Calculated properties

| Compound | Space group | Method | Result |
|---|---|---|---|
| sodium barium thorium fluoride (Na2BaThF8) | #5 | r2SCAN | average volume per atom 16 Å3/atom |
| NaCo(SO4)F·2H2O | P21/m | r2SCAN+U | root-mean-square displacement of Na along one axis at 0 K 0.076 angstrom; root-mean-square displacement of Co along one axis at 0 K 0.044 angstrom; root-mean-square displacement of H along one axis at 0 K 0.139 angstrom; root-mean-square displacement of S along one axis at 0 K 0.045 angstrom; root-mean-square displacement of O along one axis at 0 K 0.068 angstrom; root-mean-square displacement of F along one axis at 0 K 0.065 angstrom |